{"formula": "SrInGe", "sg": "Pnma", "xc": "DFT-r2SCAN", "states at the Fermi level per eV per atom of its element (Sr 4d)": 0.20, "states at the Fermi level per eV per atom of its element (In 5s)": 0.10, "states at the Fermi level per eV per atom of its element (In 5p)": 0.17, "states at the Fermi level per eV per atom of its element (Ge 4s)": 0.052, "states at the Fermi level per eV per atom of its element (Ge 4p)": 0.22}
{"formula": "n-butane (C4H10)", "case": "pressurized to 4 GPa", "xc": "DFT-PBEsol", "remark": "doubtful", "hole mass (harmonic mean over directions) [m_e]": 7.670}